Hg8SeS4Te3 (space group Cmm2)
functional: PBEsol
unit cell volume: 814.1 Å³
number of atoms in the cell: 32

AgAl (space group P3m1)
functional: BLYP
volume of the unit cell (Z = 2): 73.88 Å³
volume per atom: 18.47 Å³

NaYIn2Br6 (space group R3)
functional: PET-MAD-S 1.6 (machine-learned potential)
cell volume V (hexagonal axes, 30 atoms): 1042 Å³
volume per atom: 34.73 Å³

hexagonal TiB2
functional: LAK
unit cell volume (Z = 1): 25.99 Å³

Zr2CrAg (space group P4/nmm)
functional: r2SCAN
unit cell volume: 613.1 Å³
number of formula units Z: 8

TiCrAlC (space group P-3m1)
functional: PBEsol
unit-cell volume: 97.30 Å³
number of formula units Z: 2

rock-salt SiC (space group Fm-3m)
functional: PBE
cell volume: 66.66 Å³
number of atoms in the cell: 8

CdZnSSe (space group Cm)
functional: PBEsol
volume of the unit cell: 189.0 Å³
number of formula units Z: 2

VOF (space group Pmmn)
functional: SevenNet-l3i5+D3(BJ) (machine-learned potential)
unit cell volume (Z = 2): 69.35 Å³
volume per atom: 11.56 Å³

NiPt5Cu4Ga2 (space group C2/m)
functional: BEEF-vdW
unit cell volume (Z = 2): 337.9 Å³

Hf3PtSe6Te2 (space group P2/m)
functional: vdW-DF-C09
unit cell volume (Z = 1): 300.9 Å³

D022 VPt3 (space group I4/mmm)
functional: PET-OMATPES (a learned potential that was trained on r2SCAN), at its own relaxed structure and not DFT's
unit cell volume (Z = 2): 118.1 Å³
volume per atom: 14.76 Å³